Computed values

Calculations on Rb3Cm(PO4)2 (P-3m1) with r2SCAN yield a mean Bader charge (Rb) of 0.88 e, a mean Bader charge (Cm) of 2.24 e, a mean Bader charge (P) of 3.86 e and a mean Bader charge (O) of -1.57 e.
Calculations on tetragonal ScLa2Y (P4/mmm) with r2SCAN yield a lowest optical phonon at the zone centre (negative if imaginary) of -30.67 cm⁻¹.
With r²SCAN+U, we obtain for monoclinic CaMnO2 (P21/m) an electrons per atom (filled shells, Mn 3d) of 5.2, a band centre from the valence band top (filled shells, Mn 3d) of -2.65 eV, an electrons per atom (filled shells, O 2p) of 5.3 and a band centre from the valence band top (filled shells, O 2p) of -3.01 eV.
Calculations on monoclinic Rb8Co3O8 (C2/m) with r²SCAN+U yield a formation energy of -1.38 eV/atom.
Calculations on Li4MnSi2S7 (Cc) with r2SCAN yield a largest spin moment within a sphere of 4.21 μB and a best other order less best altermagnet of -1.5 meV per magnetic atom.
With r²SCAN with spin–orbit coupling, we obtain for orthorhombic Cd2OS (Cmc21) (remark: The undoped crystal's own electrons and holes change the coefficient by 10 μV/K or more up to 10¹⁸ per cm³ at 600 K and up to 10¹⁹ at 900 K, and the second set's often at heavier doping and lower temperature too. Those values, of which some even have their sign reversed, hang on the gap, and on giving electrons and holes the same relaxation time. r2SCAN usually makes a gap too narrow. HSE06 gives these bands a gap of 1.06 eV) a undoped conductivity over relaxation time (c, 300 K) of 0.00023 ×10¹⁸ per Ω m s, a undoped conductivity over relaxation time (c, 600 K) of 0.062 ×10¹⁸ per Ω m s and a undoped conductivity over relaxation time (c, 900 K) of 0.48 ×10¹⁸ per Ω m s.
Calculations on H_i in pseudowollastonite-type YSiO2N (C2/c) with HSE06 (remark: By its imaginary polar vibration the perfect crystal would distort at 0 K, and these numbers are for the undistorted form) yield a transition level above valence band (+1/-1) of 3.79 eV and a transition level below conduction band (+1/-1) of 1.98 eV.
Calculations on Fe on Zn's site in CuZn2GaS4 (I-42m) with HSE06 yield a transition level above valence band (+1/0) of 0.12 eV, a transition level below conduction band (+1/0) of 2.51 eV, a transition level above valence band (0/-1) of 2.51 eV and a transition level below conduction band (0/-1) of 0.12 eV.
Calculations on the orthorhombic RbVO3(010) surface (Pbcm) (terminated by O over Rb) with r2SCAN yield a surface energy of 0.26 J/m2.
Calculations on orthorhombic La5NiSn2 (Pbam) with r2SCAN (remark: metallic, and in good metals electrons carry most of the heat) yield a bulk over shear modulus of 2.16, a longitudinal sound speed of 3.50 km/s, a transverse sound speed of 1.87 km/s, a mean sound speed of 2.09 km/s, a Debye temperature of 196 K and a minimum lattice thermal conductivity of 0.40 W/(m K).
Calculations on the rhombohedral Ba2NF(10-10) surface (R-3m) (10.2 Å film) with LDA (remark: doubtful: it includes the strain energy of another functional's geometry) yield a surface energy of 1.08 J/m2.
With r2SCAN, we obtain for monoclinic SrNiN3 (C2/m) an elastic constant (C44) of 8.7 GPa, an elastic constant (C55) of 7.2 GPa, an elastic constant (C66) of 9.3 GPa, an elastic constant (C15) of 4.2 GPa, an elastic constant (C25) of -1.6 GPa and an elastic constant (C35) of -2.2 GPa.
With r²SCAN with spin–orbit coupling, we obtain for Sr2MgP2 (Cmc21) a undoped Seebeck coefficient (a, 900 K) of -585 μV/K, a undoped Seebeck coefficient (b, 900 K) of -269 μV/K and a undoped Seebeck coefficient (c, 900 K) of -411 μV/K.
Calculations on orthorhombic La2Pd3Ag (Pnma) with r2SCAN yield an electrons per atom (filled shells, La 5d) of 2.1, a band centre from the Fermi level (filled shells, La 5d) of -2.37 eV, an electrons per atom (filled shells, La 4f) of 0.2, a band centre from the Fermi level (filled shells, La 4f) of -2.41 eV, an electrons per atom (filled shells, Pd 4d) of 9.3 and a band centre from the Fermi level (filled shells, Pd 4d) of -2.98 eV.
Calculations on Sr2Cu4Ge3Sb (P-4m2) with r2SCAN yield a bulk modulus of 76 GPa.
Calculations on rhombohedral Sc2Te3 (R-3c) with r²SCAN+rVV10 yield an electron effective mass of 0.99 m_e.
With r²SCAN+rVV10, we obtain for trigonal Cs2CeGdS4 (P-3m1) a hole mass (in the ab plane) of 45 m_e.
With r²SCAN+U, we obtain for SrNpBr6 (R-3) a magnetic moment of 0.38 μB/atom.
With r²SCAN+rVV10, we obtain for orthorhombic Ba2GaTiSe5 (Cmc21) an energy above hull of 27 meV/atom, a cohesive energy of 4.54 eV/atom and a density of 5.31 g/cm³.
With r2SCAN, we obtain for Zr3FeN (Cmcm) a density of states within about 0.4 eV of the Fermi level of 0.669 states/eV per atom.
Calculations on monoclinic C4H12Br4CuN2 (C2/c) (at 6 GPa) with r²SCAN+D3(BJ) (remark: without LO-TO splitting) yield a highest zone-center phonon of 3265 cm-1.
Calculations on tetragonal MgNa2SnS4 (P-42m) (on the lattice of MgAg2SnS4) with HSE06 yield a theoretical band gap of 3.02 eV.
With r²SCAN+U, we obtain for trigonal K3CdNi2F9 (P-3m1) a nearest neighbours (Ni–F) of 1.99 Å, a nearest neighbours (Cd–F) of 2.19 Å and a nearest neighbours (K–F) of 2.87 Å.
With r²SCAN+rVV10, we obtain for rhombohedral CaGe2P2 (R-3m) (on the lattice of SrGe2P2) a theoretical band gap of 0.00 eV.